[HSE06] NdCrO3 in Pnma: unit-cell volume (Z = 4) = 229.2 Å³
[r2SCAN+rVV10] CsS8Sb5 in No. 8: unit cell volume = 768.3 Å³, number of formula units Z = 2
[PBEsol] MnSi2Ti in No. 4: unit cell volume = 102.9 Å³, number of atoms in the cell = 8
[r2SCANh] CaN2Si in No. 46: unit cell volume (Z = 4) = 197.3 Å³